Simulation summary

compound & symmetry & case & experimental value & theory & remark & result \\
\hline
rhombohedral RbLuO$_{2}$(0001) on hexagonal WSe$_{2}$(0001) & - & - & - & r2SCAN+rVV10 with HSE06 band edges & - & valence offset (film less substrate) 0.457 eV; conduction offset (film less substrate) 4.21 eV \\
CrAl & P4/nmm & - & - & r²SCAN & - & density of states within about 0.2 eV of the Fermi level 0.423 states/eV per atom; mean Fermi velocity 4.087 10⁵ m/s \\
lithium fluoride & - & - & bulk modulus 66.51 GPa (298 K, isothermal) & DFT-LDA & - & bulk modulus 87 GPa \\
Fe(NH$_{3}$)$_{2}$PO$_{4}$ & Pnma & - & - & r2SCAN+U & - & energy above hull 0.0 meV/atom; density 2.49 g/cm³ \\
bismuth oxytelluride & I4/mmm & (001) biaxial strain, ε$_{∥}$ = +1.6%, ε$_{⊥}$ = 0 & - & r²SCAN & - & energy relative to the unstrained cell 6.862 meV/atom; mean in-plane stress, positive in tension 3.242 GPa \\
VPdGa & P-62m & - & - & LAK & - & net magnetic moment 0.6 μB per atom \\
CoGaNbO6 & Pnc2 & - & - & r2SCAN+U & - & formation energy -2.0 eV per atom \\
Rb$_{2}$Sb$_{4}$S$_{7}$ & P2$_{1}$/c & - & - & r2SCAN+rVV10 & - & field gradient Vzz (Rb) -2.69 ×10²¹ V/m²; field gradient's asymmetry (Rb) 0.30; quadrupole coupling size (Rb) 8.69 MHz; highest NQR line (Rb) 4.41 MHz \\
rutile SnO2 & P42/mnm & Au on Sn's site & - & DD-RSH-CAM & further charges may be stable & transition level above valence band (+1/0) 2.51 eV; transition level below conduction band (+1/0) 1.63 eV; transition level above valence band (0/-1) 3.06 eV; transition level below conduction band (0/-1) 1.08 eV \\
Na$_{3}$YbF$_{7}$ & Cm & - & - & r²SCAN & - & calculated band gap 0.0 eV \\
C$_{3}$H$_{6}$IN$_{3}$S$_{2}$ & C2/c & - & - & r2SCAN+rVV10 shifted to the HSE06 gap & - & refractive index at long wavelengths 1.94; electronic permittivity 3.74; refractive index at 589 nm 2.01; birefringence at long wavelengths 0.369; birefringence at 589 nm 0.425; Abbe number 17 \\
K2GaAlSe4 & I-4 & - & - & r2SCAN+rVV10 shifted to the HSE06 gap & - & refractive index at long wavelengths 2.20; electronic permittivity 4.85; refractive index at 589 nm 2.32; birefringence at long wavelengths 0.137; birefringence at 589 nm 0.143; Abbe number 14 \\
LaBiScO$_{2}$ & Cmcm & - & - & r²SCAN & - & wavelength (dip in reflectance) 570 nm; reflectance (dip in reflectance) 18 % \\
In4C4PH12ClF12 & Cm & - & - & r²SCAN & - & volume 11 Å³ per atom \\
Sr$_{6}$Bi$_{2}$AsP & P2$_{1}$/c & - & - & r2SCAN+rVV10 & - & gap slope with pressure 66.2 meV/GPa; calculated gap slope with log volume -2.21 eV; calculated least direct gap slope with log volume -2.21 eV; hydrostatic bulk modulus 33.4 GPa \\
Zn5Ga6Al & C2/m & - & - & r²SCAN & - & colour CIELAB (L*) 92; colour CIELAB (a*) -1; colour CIELAB (b*) -4; colour CIELAB (C*) 4 \\
aluminum nitride & - & small hole polaron & - & r²SCAN & no self-trapped carrier was found & trapping energy 0.00 eV \\
Ag$_{2}$Au$_{2}$Zn$_{7}$ & Imm2 & - & - & r²SCAN & - & unscreened plasma energy of free electrons 6.76 eV; least unscreened plasma energy over polarisations 6.17 eV; lowest plasmon 10.75 eV; plasmonic quality −ε1/ε2 at 633 nm 0.53; sunlight absorbed by an opaque piece 26 %; daylight through a 10 nm film 17 % \\
NiF3 & R-3 & - & - & HSE & - & calculated least direct gap 2.78 eV \\
ZnMn3O7 & R-3 & - & - & r²SCAN & - & bulk modulus 118 GPa \\
AgAl$_{5}$ & P1 & - & - & GGA-PBEsol & - & lowest optical phonon at the zone centre (negative if imaginary) 73.41 cm⁻¹ \\
BiSc$_{3}$S$_{6}$ & P2$_{1}$/m & - & - & r²SCAN & - & isochoric specific heat at 298 K 0.424 J/(g K) \\
SrCu$_{2}$Ga & R-3m & - & - & r²SCAN & - & quadrupole coupling size (Cu) 34.0 MHz; highest NQR line (Cu) 17.0 MHz; field gradient Vzz (Ga) 9.29 ×10²¹ V/m²; field gradient's asymmetry (Ga) 0.00; quadrupole coupling size (Ga) 38.4 MHz; highest NQR line (Ga) 19.2 MHz \\
Co(0001) in contact with TiO$_{2}$(101) (anatase type) & - & - & - & r2SCAN+rVV10 & - & spacing 1.63 Å \\